Simulation summary

Crystal & Space group & Functional & Remark & Result \\
\hline
Ir₇Sn & Fm3̄m, cubic & PBEsol & - & volume of the unit cell 468.6 Å³; number of atoms in the cell 32 \\
F₆In₂Zr & P3̄m1, trigonal & vdW-DF3-opt2 & - & cell volume 158.7 Å³; number of formula units Z 1 \\
FeCoNi3 & Cm & MACE-MPA-0 (machine-learned potential) & - & unit cell volume 111.5 Å³; number of atoms in the cell 10 \\
PbBi2Te4 & I-4m2 & optB88-vdW & - & unit cell volume (14 atoms) 526.6 Å³ \\
Al₃As₂InSb₂ & Amm2, orthorhombic & MACE-MPA-0 (machine-learned potential) & - & unit-cell volume 445.7 Å³; number of formula units Z 2; volume per atom 27.86 Å³ \\
Mo₄N₄Ta & I4/m, tetragonal & PET-OMat-S (machine-learned potential) & - & unit-cell volume (Z = 2) 196.5 Å³ \\
BrCl₅Fr₂Mn₂ & Amm2, orthorhombic & r2SCAN & not the ground state & volume of the unit cell 615.3 Å³; number of atoms in the cell 20 \\
TaNi3 & Fmmm & PBEsol & - & conventional cell volume 190.4 Å³; number of atoms in the cell 16 \\
Rh₃SbSn₂ & P6̄2m, hexagonal & r2SCAN & - & cell volume V (Z = 1) 117.5 Å³ \\
O₆Rh₃Sc & Pc, monoclinic & r2SCAN & - & volume of the unit cell (Z = 2) 207.6 Å³ \\
MnCuSn & Pnma & PBEsol & - & cell volume V (Z = 4) 185.2 Å³ \\
GeTe₅Zr₄ & C2/m, monoclinic & r²SCAN+rVV10 & - & unit-cell volume (20 atoms) 547.6 Å³; volume per atom 27.38 Å³ \\
Ta2AlC & R3m & PBEsol & - & cell volume V (hexagonal axes, Z = 3) 169.4 Å³; volume per atom 14.12 Å³ \\
I₂Te₂Th & C2/m, monoclinic & r²SCAN+D3(BJ) & - & unit-cell volume 808.6 Å³; number of atoms in the cell 20 \\
GeS₃Sc₅Se₂ & C2/m, monoclinic & r²SCAN+SOC & - & cell volume V (22 atoms) 455.9 Å³ \\
Nb₃TaTi₂ & Cmmm, orthorhombic & TM & - & unit cell volume (12 atoms) 210.0 Å³ \\
HMnO₄Sn & Cc, monoclinic & r²SCAN+rVV10 & - & cell volume V 273.8 Å³; number of atoms in the cell 28 \\
Al₄MgO₈Zn & F4̄3m, cubic & rigid-ion Morse (force field) & - & conventional cell volume (56 atoms) 523.9 Å³ \\
MoN₇Ta₆ & P3₁, trigonal & r2SCAN & - & volume of the unit cell (Z = 3) 448.1 Å³ \\
CuSbTe & Pmn21 & PET-OMat-S (machine-learned potential) & - & unit cell volume 145.5 Å³; number of atoms in the cell 6 \\
Ba₄CaGd₃O₁₅Y₄ & Pm, monoclinic & r2SCAN & - & volume of the conventional unit cell (Z = 1) 446.3 Å³; volume per atom 16.53 Å³ \\
Cu₂S₄Zn₃ & P6₃/mmc, hexagonal & r²SCAN+rVV10 & - & unit-cell volume (18 atoms) 319.9 Å³ \\
CdC₁₀N₂H₈I₂ & Cmmm, orthorhombic & r²SCAN+rVV10 & - & unit cell volume 635.3 Å³; number of formula units Z 2 \\
β-zinc molybdate & - & r2SCAN & - & unit-cell volume 131.3 Å³; number of atoms in the cell 12 \\